Calculations on Hg3BeS4 [I-42m] (at 300 K) with r2SCAN yield a median free path (heat carriers) of 11 nm, a median speed (heat carriers) of 1.4 km/s and a median lifetime (heat carriers) of 5.6 ps. Calculations on Al1 F6 Fe1 [R-3] (calculated at 300 K) with r2SCAN+U yield a median free path (heat carriers) of 18 nm, a median speed (heat carriers) of 3.2 km/s and a median lifetime (heat carriers) of 5.1 ps. With r2SCAN, we obtain for Se1 Zr2 [Pnnm] (calculated at 600 K) a median free path (heat carriers) of 13 nm, a median speed (heat carriers) of 2.4 km/s and a median lifetime (heat carriers) of 5.9 ps. With r2SCAN+rVV10, we obtain for Bi1 In1 S3 [P2_1/m] (calculated at 300 K) a median free path (heat carriers) of 25 nm, a median speed (heat carriers) of 1.7 km/s and a median lifetime (heat carriers) of 14 ps. Calculations on S2 Sn1 [R-3m] (calculated at 300 K) with r2SCAN+rVV10 yield a median free path (heat carriers) of 47 nm, a median speed (heat carriers) of 3.1 km/s and a median lifetime (heat carriers) of 15 ps. Calculations on Ca2 Mn1 O6 Ta1 [P2_1/m] (calculated at 300 K) with r2SCAN+U yield a median free path (heat carriers) of 25 nm, a median speed (heat carriers) of 3.2 km/s and a median lifetime (heat carriers) of 6.8 ps. With r2SCAN+rVV10, we obtain for RbLiLa2Se4 [Cmcm] (at 600 K) a median free path (heat carriers) of 11 nm, a median speed (heat carriers) of 1.7 km/s and a median lifetime (heat carriers) of 5.3 ps. Calculations on Al1 Cu2 Fe1 O4 [P-3m1] (calculated at 600 K) with r2SCAN+U yield a median free path (heat carriers) of 33 nm, a median speed (heat carriers) of 4.0 km/s and a median lifetime (heat carriers) of 7.9 ps. With r2SCAN, we obtain for wurtzstannite Cu2MnGeSe4 (calculated at 300 K) a median free path (heat carriers) of 130 nm, a median speed (heat carriers) of 1.9 km/s and a median lifetime (heat carriers) of 46 ps. With r2SCAN, we obtain for Al1 Mn1 S4 Zn1 [Imma] (calculated at 600 K) a median free path (heat carriers) of 29 nm, a median speed (heat carriers) of 3.5 km/s and a median lifetime (heat carriers) of 8.3 ps. With r2SCAN+U, we obtain for olivine Mn2GeO4 (calculated at 600 K) a median free path (heat carriers) of 10 nm, a median speed (heat carriers) of 3.0 km/s and a median lifetime (heat carriers) of 2.8 ps. Calculations on double perovskite Sr2LuIrO6 (calculated at 300 K) with r2SCAN yield a median free path (heat carriers) of 23 nm, a median speed (heat carriers) of 2.6 km/s and a median lifetime (heat carriers) of 8.4 ps. Calculations on Mg1 Mn2 O6 W1 [P2_1/c] (calculated at 300 K) with r2SCAN+U yield a median free path (heat carriers) of 12 nm, a median speed (heat carriers) of 2.7 km/s and a median lifetime (heat carriers) of 5.2 ps. With r2SCAN, we obtain for O5 Ta2 [Cm] (calculated at 300 K) a median free path (heat carriers) of 18 nm, a median speed (heat carriers) of 2.5 km/s and a median lifetime (heat carriers) of 6.6 ps. With r2SCAN, we obtain for F8 Ti1 Zn2 [C2/m] (calculated at 300 K) a median free path (heat carriers) of 12 nm, a median speed (heat carriers) of 2.5 km/s and a median lifetime (heat carriers) of 3.7 ps. Calculations on pyrochlore Cd2Ta2O7 (calculated at 300 K) with r2SCAN yield a median free path (heat carriers) of 2.4 nm, a median speed (heat carriers) of 2.1 km/s and a median lifetime (heat carriers) of 1.3 ps. Calculations on tolovkite (IrSbS) (calculated at 300 K) with r2SCAN yield a median free path (heat carriers) of 140 nm, a median speed (heat carriers) of 2.7 km/s and a median lifetime (heat carriers) of 48 ps. Calculations on Mn1 O4 Sn1 [Cmmm] (calculated at 600 K) with r2SCAN+U yield a median free path (heat carriers) of 24 nm, a median speed (heat carriers) of 4.1 km/s and a median lifetime (heat carriers) of 5.8 ps. Calculations on N2 Sc1 Y1 [R-3m] (calculated at 300 K) with r2SCAN yield a median free path (heat carriers) of 30 nm, a median speed (heat carriers) of 4.1 km/s and a median lifetime (heat carriers) of 6.8 ps. Calculations on Na1 S2 Sm1 [R-3m] (calculated at 300 K) with r2SCAN yield a median free path (heat carriers) of 19 nm, a median speed (heat carriers) of 2.4 km/s and a median lifetime (heat carriers) of 7.5 ps. With r2SCAN, we obtain for Au1 K1 O1 [I4/mmm] (calculated at 300 K) a median free path (heat carriers) of 35 nm, a median speed (heat carriers) of 1.3 km/s and a median lifetime (heat carriers) of 21 ps. Calculations on Cu1 Ir1 S4 Si1 [Imma] (calculated at 600 K) with r2SCAN yield a median free path (heat carriers) of 91 nm, a median speed (heat carriers) of 3.2 km/s and a median lifetime (heat carriers) of 24 ps. Calculations on Na1 O2 Tb1 [I4_1/amd] (calculated at 600 K) with r2SCAN yield a median free path (heat carriers) of 45 nm, a median speed (heat carriers) of 3.0 km/s and a median lifetime (heat carriers) of 16 ps. With r2SCAN, we obtain for B3 Ba3 Bi1 O9 [R-3] (calculated at 300 K) a median free path (heat carriers) of 17 nm, a median speed (heat carriers) of 2.2 km/s and a median lifetime (heat carriers) of 4.6 ps. With r2SCAN+rVV10, we obtain for Al2 Mg2 Se3 Te2 [P-3m1] (calculated at 600 K) a median free path (heat carriers) of 12 nm, a median speed (heat carriers) of 2.0 km/s and a median lifetime (heat carriers) of 5.4 ps. With r2SCAN, we obtain for Sr6CuRu2O12 [C2/m] (at 300 K) a median free path (heat carriers) of 15 nm, a median speed (heat carriers) of 2.9 km/s and a median lifetime (heat carriers) of 4.7 ps. With r2SCAN+rVV10, we obtain for Ba1 Ge1 S4 Si1 [P2_1/m] (calculated at 600 K) a median free path (heat carriers) of 15 nm, a median speed (heat carriers) of 2.2 km/s and a median lifetime (heat carriers) of 5.6 ps. Calculations on Bi2 Ca1 Mg2 [P-3m1] (calculated at 300 K) with r2SCAN+rVV10 yield a median free path (heat carriers) of 63 nm, a median speed (heat carriers) of 1.7 km/s and a median lifetime (heat carriers) of 38 ps. Calculations on B-V2O5 [C2/c] (at 300 K) with r2SCAN yield a median free path (heat carriers) of 16 nm, a median speed (heat carriers) of 3.8 km/s and a median lifetime (heat carriers) of 3.5 ps. Calculations on fergusonite TbNbO4 (calculated at 600 K) with r2SCAN yield a median free path (heat carriers) of 7.2 nm, a median speed (heat carriers) of 2.9 km/s and a median lifetime (heat carriers) of 2.2 ps. Calculations on BiCuSe2 [Pnma] (at 300 K) with r2SCAN+rVV10 yield a median free path (heat carriers) of 47 nm, a median speed (heat carriers) of 1.3 km/s and a median lifetime (heat carriers) of 30 ps. Calculations on ordered Hg0.25Cd0.75S [P-43m] (calculated at 300 K) with r2SCAN+rVV10 yield a median free path (heat carriers) of 12 nm, a median speed (heat carriers) of 1.5 km/s and a median lifetime (heat carriers) of 8.9 ps.